DFT results

Ba$_3$ThSe$_5$S$_2$ (Imm2), Br replacing S, in the growth regime where the defect forms most readily by r²SCAN+rVV10 with HSE06 band edges -> formation energy with Fermi level at valence band top (charge +1) 0.13 eV, formation energy with Fermi level at valence band top (charge 0) 0.95 eV, formation energy with Fermi level at valence band top (charge -1) 1.82 eV
CaMg$_3$(CO$_3$)$_4$ (R32), Mn replacing Mg, in the growth regime where the defect forms most readily by r²SCAN with HSE06 band edges -> formation energy with Fermi level at valence band top (charge +2) -2.99 eV, formation energy with Fermi level at valence band top (charge +1) -2.08 eV, formation energy with Fermi level at valence band top (charge 0) 0.02 eV, formation energy with Fermi level at valence band top (charge -1) 6.26 eV
LaZn$_3$As$_3$ (Pnma), La self-interstitial, in the growth regime where the defect forms most readily by r²SCAN with HSE06 band edges (remark: further charges may be stable) -> formation energy with Fermi level at valence band top (charge +3) 2.44 eV, formation energy with Fermi level at valence band top (charge +2) 2.83 eV, formation energy with Fermi level at valence band top (charge +1) 3.25 eV, formation energy with Fermi level at valence band top (charge 0) 3.69 eV
SrO$_3$ (Aea2), interstitial H atom, host decomposition products as atomic reservoirs by r²SCAN with HSE06 band edges -> formation energy with Fermi level at valence band top (charge +1) 0.99 eV, formation energy with Fermi level at valence band top (charge 0) 0.52 eV, formation energy with Fermi level at valence band top (charge -1) 1.33 eV
CaCl2-type PtO$_2$, vacancy on the O sublattice, host decomposition products as atomic reservoirs by r²SCAN with HSE06 band edges (remark: further charges may be stable) -> formation energy with Fermi level at valence band top (charge 0) 1.93 eV
ordered Ga$_{0.5}$Al$_{0.5}$F$_3$ (R$\bar{3}$), Al on the Ga site, in the growth regime where the defect forms most readily by r²SCAN with HSE06 band edges (remark: Its formation energy is below zero at every Fermi level, so either the crystal takes up this defect in bulk, or a competing phase that would limit it isn't listed) -> formation energy with Fermi level at valence band top (charge 0) -0.12 eV
TlPt$_2$Se$_3$ (P$\bar{3}$m1), F replacing Se, in the growth regime where the defect forms most readily by r²SCAN with HSE06 band edges -> formation energy with Fermi level at valence band top (charge +1) 1.26 eV, formation energy with Fermi level at valence band top (charge 0) 1.56 eV, formation energy with Fermi level at valence band top (charge -1) 2.29 eV
LiTlS (P4/nmm), N replacing S, in the growth regime where the defect forms most readily by r²SCAN+rVV10 with HSE06 band edges -> formation energy with Fermi level at valence band top (charge +3) 2.34 eV, formation energy with Fermi level at valence band top (charge +2) 2.78 eV, formation energy with Fermi level at valence band top (charge 0) 3.81 eV, formation energy with Fermi level at valence band top (charge -1) 4.68 eV
Ag$_2$SnSeS$_2$ (Cmc2$_1$), Sb replacing Sn, in the growth regime where the defect forms most readily by r²SCAN+rVV10 with HSE06 band edges -> formation energy with Fermi level at valence band top (charge +1) 0.11 eV, formation energy with Fermi level at valence band top (charge 0) 0.64 eV, formation energy with Fermi level at valence band top (charge -1) 1.19 eV
cuspidine (Ca$_4$Si$_2$O$_7$F$_2$), Cl replacing O, Wyckoff position 4e (0.3, 0.54, 0.84), at the chemical potential limit most favorable to the defect by r²SCAN with HSE06 band edges -> formation energy with Fermi level at valence band top (charge +1) -2.32 eV, formation energy with Fermi level at valence band top (charge 0) 3.09 eV, formation energy with Fermi level at valence band top (charge -1) 7.96 eV
ordered CuAlTe$_{1.5}$S$_{0.5}$ (C2), Si replacing Al, in the growth regime where the defect forms most readily by r²SCAN+rVV10 with HSE06 band edges -> formation energy with Fermi level at valence band top (charge +1) 0.38 eV, formation energy with Fermi level at valence band top (charge 0) 1.76 eV, formation energy with Fermi level at valence band top (charge -1) 3.25 eV, formation energy with Fermi level at valence band top (charge -2) 5.52 eV, formation energy with Fermi level at valence band top (charge -3) 7.80 eV
Bi$_3$(TeO$_6$)(BO$_3$) (P6$_3$), F replacing O, Wyckoff position 6c at (0.21, 0.75, 0.34), growth conditions giving the defect its lowest formation energy by r²SCAN with HSE06 band edges -> formation energy with Fermi level at valence band top (charge +1) -1.46 eV, formation energy with Fermi level at valence band top (charge 0) 1.49 eV, formation energy with Fermi level at valence band top (charge -1) 3.68 eV
Cu$_2$HfTe$_2$Se (C2/m), Hf on the Cu site, Wyckoff position 4i (0.05, 0, 0.16), at the chemical potential limit that most favours the defect by r²SCAN with HSE06 band edges -> formation energy with Fermi level at valence band top (charge +3) 2.64 eV, formation energy with Fermi level at valence band top (charge +2) 2.48 eV, formation energy with Fermi level at valence band top (charge +1) 2.60 eV, formation energy with Fermi level at valence band top (charge 0) 3.23 eV, formation energy with Fermi level at valence band top (charge -1) 4.24 eV, formation energy with Fermi level at valence band top (charge -2) 5.38 eV
Bi$_6$GeTe$_{10}$ (R$\bar{3}$m), vacancy on the Te sublattice, Wyckoff position 6c at (0, 0, 0.18), growth conditions giving the defect its lowest formation energy by r²SCAN+rVV10 with HSE06 band edges (remark: further charges may be stable) -> formation energy with Fermi level at valence band top (charge +2) 0.85 eV, formation energy with Fermi level at valence band top (charge +1) 1.26 eV, formation energy with Fermi level at valence band top (charge 0) 1.46 eV, formation energy with Fermi level at valence band top (charge -1) 2.24 eV, formation energy with Fermi level at valence band top (charge -2) 2.94 eV
alpha-MoTe$_2$, Pm replacing Mo, in the growth regime where the defect forms most readily by r²SCAN+rVV10 with HSE06 band edges (remark: further charges may be stable) -> formation energy with Fermi level at valence band top (charge 0) 3.06 eV, formation energy with Fermi level at valence band top (charge -1) 3.50 eV
rhombohedral Ba$_2$BiSbO$_6$, interstitial H atom, in the growth regime where the defect forms most readily by r²SCAN with HSE06 band edges -> formation energy with Fermi level at valence band top (charge -1) 4.46 eV
KCuS (Pnma), K on the Cu site, in the growth regime where the defect forms most readily by r²SCAN+rVV10 with HSE06 band edges -> formation energy with Fermi level at valence band top (charge +1) 0.53 eV, formation energy with Fermi level at valence band top (charge 0) 0.86 eV
baghdadite (Ca$_3$ZrSi$_2$O$_9$), F replacing O, Wyckoff position 4e (0.34, 0.61, 0.02), at the chemical potential limit most favorable to the defect by r²SCAN with HSE06 band edges -> formation energy with Fermi level at valence band top (charge +1) -3.77 eV, formation energy with Fermi level at valence band top (charge 0) 1.54 eV, formation energy with Fermi level at valence band top (charge -1) 7.49 eV
CsCdAsSe$_3$ (P2$_1$/c), F replacing Se, Wyckoff position 4e (0.21, 0.11, 0.47), at the chemical potential limit most favorable to the defect by r²SCAN+rVV10 with HSE06 band edges (remark: further charges may be stable) -> formation energy with Fermi level at valence band top (charge +1) 0.03 eV, formation energy with Fermi level at valence band top (charge 0) 1.58 eV, formation energy with Fermi level at valence band top (charge -1) 3.09 eV
ordered CdSe$_{0.5}$S$_{0.5}$ (P3m1), In replacing Cd, 1b site at fractional coordinates 1/3, 2/3, 0.48, optimal growth conditions for forming this defect by r²SCAN+rVV10 with HSE06 band edges -> formation energy with Fermi level at valence band top (charge +1) -1.37 eV, formation energy with Fermi level at valence band top (charge 0) 0.34 eV
ScOCl (Pmmn), Cl vacancy, in the growth that favours it most by r²SCAN+rVV10 with HSE06 band edges (remark: further charges may be stable) -> formation energy with Fermi level at valence band top (charge +1) -3.29 eV, formation energy with Fermi level at valence band top (charge 0) 1.19 eV
tetragonal LaOF (P4/nmm), O vacancy, in the growth that favours it most by r²SCAN with HSE06 band edges (remark: further charges may be stable) -> formation energy with Fermi level at valence band top (charge +2) -7.47 eV, formation energy with Fermi level at valence band top (charge +1) -3.91 eV, formation energy with Fermi level at valence band top (charge 0) 0.81 eV, formation energy with Fermi level at valence band top (charge -1) 6.28 eV
Al$_7$BN$_8$ (Cm), Cr replacing Al, Wyckoff site 4b, x = 0.34, y = 0.24, z = 0.17, growth conditions minimizing the defect formation energy by r²SCAN with HSE06 band edges -> formation energy with Fermi level at valence band top (charge +3) -3.38 eV, formation energy with Fermi level at valence band top (charge +2) -2.62 eV, formation energy with Fermi level at valence band top (charge 0) 1.46 eV, formation energy with Fermi level at valence band top (charge -1) 5.08 eV, formation energy with Fermi level at valence band top (charge -2) 9.66 eV
Ba2Si (Pnma), N on Si's site, in the growth that favours it most by r²SCAN with HSE06 band edges (remark: further charges may be stable) -> formation energy with Fermi level at valence band top (charge +1) 1.12 eV, formation energy with Fermi level at valence band top (charge 0) 1.42 eV